DFT results

Zr2CBi2 (space group P6_3/mmc) was studied in r²SCAN, where its volume of the conventional unit cell (10 atoms) equals 239.2 Å³.